First-principles data

DFT-r2SCAN run on SiGe2N4 [P21/m] finished: conventional cell volume (14 atoms) = 163.5 Å³, volume per atom = 11.68 Å³
r2SCAN-L run on cubic ZrO2 [Fm-3m] finished: conventional cell volume = 132.4 Å³, number of formula units Z = 4
HSEsol run on Y3Ga5O12 garnet finished: conventional cell volume (Z = 8) = 1805 Å³
r2SCAN+rVV10 run on NiCu2GaP4 [Pmn2_1, #31] finished: conventional cell volume = 241.6 Å³, number of formula units Z = 2
r2SCAN+rVV10 run on CdAs2 [I4122] finished: conventional cell volume (Z = 4) = 298.8 Å³
DFT-r2SCAN run on MnIrS3 [R-3, #148] finished: conventional cell volume (hexagonal axes, Z = 6) = 522.3 Å³
r2SCAN+rVV10 run on KFeAs2O7 [P-1] finished: conventional cell volume (44 atoms) = 611.2 Å³
HISS run on Na6S2Se [I4/mmm, #139] finished: conventional cell volume = 432.3 Å³, number of atoms in the cell = 18
DFT-HSE06 run on Ag2SrSnCl6 [R3, #146] finished: conventional cell volume (hexagonal axes) = 854.7 Å³, number of formula units Z = 3, volume per atom = 28.49 Å³
DFT-r2SCAN run on BaCdAs2O7 [P-1, #2] finished: conventional cell volume = 322.3 Å³, number of atoms in the cell = 22
DFT-PBE run on HfTi2CN2 [P3m1, #156] finished: conventional cell volume = 63.46 Å³, number of atoms in the cell = 6
DFT (LDA) run on CaMnIrGe2 [I-4m2, #119] finished: conventional cell volume (Z = 2) = 166.9 Å³
DFT-PBEsol run on wurtzite HgTe finished: conventional cell volume (Z = 2) = 139.1 Å³
r2SCAN+rVV10 run on Au3VTe4 [P-43m, #215] finished: conventional cell volume = 235.6 Å³, number of atoms in the cell = 8, volume per atom = 29.45 Å³
OFR2 run on Zr4BN3 [Pm-3m, #221] finished: conventional cell volume = 99.77 Å³, number of atoms in the cell = 8
r2SCAN+rVV10 run on Ca5Sn3S11 [P-1, #2] finished: conventional cell volume (Z = 2) = 960.6 Å³, volume per atom = 25.28 Å³
HSE03 run on InCdAs2 [P2/m] finished: conventional cell volume = 98.26 Å³, number of formula units Z = 1, volume per atom = 24.56 Å³
MACE-MPA-0 (machine-learned potential) run on Hf2VTiO8 [C222, #21] finished: conventional cell volume (Z = 2) = 310.4 Å³
r2SCAN+rVV10 run on Nb2TeSe [P3m1, #156] finished: conventional cell volume = 252.0 Å³, number of formula units Z = 3
DFT-HSE06 run on MnVB6 [Cm, #8] finished: conventional cell volume (Z = 2) = 121.1 Å³
DFT-HSE06 run on YScCSe [P-3m1, #164] finished: conventional cell volume = 145.6 Å³, number of formula units Z = 2
DFT-PBEsol run on ZrNbTa2Ge2 [P4mm] finished: conventional cell volume = 105.2 Å³, number of atoms in the cell = 6
DFT-HSE06 run on CdZn19Sn20N40 [P1, #1] finished: conventional cell volume = 1084 Å³, number of formula units Z = 1
PET-OMAD-S (machine-learned potential) run on PtHgPb [Imma, #74] finished: conventional cell volume = 260.1 Å³, number of formula units Z = 4
r2SCAN+rVV10 run on Ti5Mo4Ru [P4/mmm, #123] finished: conventional cell volume = 152.9 Å³, number of atoms in the cell = 10, volume per atom = 15.29 Å³
DFT-r2SCAN run on RhIn2 [P4/mmm, #123] finished: conventional cell volume (Z = 1) = 63.30 Å³
PET-OMat-S (machine-learned potential) run on W2ZrTiN4 [Pmm2] finished: conventional cell volume = 84.31 Å³, number of formula units Z = 1
MACE-MPA-0 (machine-learned potential) run on Ti3HfC4 [Cmmm, #65] finished: conventional cell volume (16 atoms) = 173.5 Å³
MACE-MPA-0 (a learned potential that was trained on PBE), at its own relaxed structure and not DFT's run on ScCu2 [I4/mmm, #139] finished: conventional cell volume = 91.26 Å³, number of atoms in the cell = 6
DFT-r2SCAN run on pyrochlore Y2Ge2O7 finished: conventional cell volume = 979.4 Å³, number of atoms in the cell = 88
DFT-PBEsol run on SrZn2 [P4/nmm] finished: conventional cell volume (Z = 2) = 142.9 Å³, volume per atom = 23.82 Å³
DFT-r2SCAN run on ReZn [P-3m1, #164] finished: conventional cell volume = 115.3 Å³, number of atoms in the cell = 8